Sr3Ra3S2O4 (P-1, no. 2)
functional: r2SCAN+D3(BJ)
unit cell volume: 287.4 Å³
number of formula units Z: 1
volume per atom: 23.95 Å³

Al2CS (P-4m2)
functional: r2SCAN
unit cell volume (4 atoms): 60.84 Å³
volume per atom: 15.21 Å³

TaMoAs4 (P1)
functional: LDA
unit cell volume (6 atoms): 102.2 Å³
volume per atom: 17.03 Å³

BiLuBa2O6 (I4/m, no. 87)
functional: PBE
unit cell volume: 318.4 Å³
number of formula units Z: 2
volume per atom: 15.92 Å³

PbLi2O2 (P2_12_12_1, no. 19)
functional: PBEsol
unit cell volume (Z = 4): 265.7 Å³
volume per atom: 13.28 Å³

calcium bromide chloride (CaBrCl) (Pnma, no. 62)
functional: r2SCAN+rVV10
unit cell volume (Z = 4): 289.0 Å³

MnLaGe2 (I-4m2, no. 119)
functional: r2SCAN
unit cell volume (Z = 8): 681.3 Å³

2H-strontium nickelate
functional: PBEsol
unit cell volume: 117.2 Å³
number of formula units Z: 2
volume per atom: 11.72 Å³

Mo15N16 (Cm, no. 8)
functional: r2SCAN
unit cell volume (Z = 2): 634.3 Å³

HgLi4N2 (R-3m, no. 166)
functional: PBEsol
unit cell volume (hexagonal axes): 229.9 Å³
number of atoms in the cell: 21

magnesium metaniobate (MgNb2O6) (P-31m, no. 162)
functional: r2SCAN
unit cell volume: 104.3 Å³
number of atoms in the cell: 9

InAlPt2Ta2 (P-4m2, no. 115)
functional: HISS
unit cell volume (6 atoms): 113.5 Å³

demicheleite-(Cl) (bismuth sulfide chloride) (Pnma, no. 62)
functional: PBE+D3
unit cell volume (12 atoms): 303.7 Å³
volume per atom: 25.31 Å³

M'-lutetium orthotantalate (P2/c, no. 13)
functional: PBEsol
unit cell volume (Z = 2): 140.9 Å³

GaCuBa2 (P6_3/mmc, no. 194)
functional: rev-vdW-DF2
unit cell volume: 294.3 Å³
number of formula units Z: 2

AuAg3Pd4Pt (Imm2, no. 44)
functional: EAM (force field)
unit cell volume (Z = 2): 280.5 Å³

BiAgPdBaSb (Pma2, no. 28)
functional: r2SCAN
unit cell volume (Z = 4): 535.3 Å³
volume per atom: 26.77 Å³

Pt2Sc7Te2 (Imm2, no. 44)
functional: r2SCAN
unit cell volume: 494.1 Å³
number of atoms in the cell: 22

CrVCaB6 (Imm2, no. 44)
functional: PBEsol
unit cell volume (18 atoms): 166.7 Å³
volume per atom: 9.260 Å³

HgPb4SSe4 (R3m)
functional: r2SCAN
unit cell volume (hexagonal axes): 1081 Å³
number of formula units Z: 3

Zn6InGa8 (R-3)
functional: PBEsol
unit cell volume (hexagonal axes): 783.6 Å³
number of formula units Z: 3

PdHf2 (I4/mcm, no. 140)
functional: MACE-MPA-0 (machine-learned potential)
unit cell volume: 236.8 Å³
number of atoms in the cell: 12
volume per atom: 19.74 Å³

MgRuAgSi (F-43m)
functional: r2SCAN
unit cell volume: 231.4 Å³
number of atoms in the cell: 16

TaYF8 (P2_1/c, no. 14)
functional: r2SCAN+rVV10
unit cell volume (Z = 4): 492.4 Å³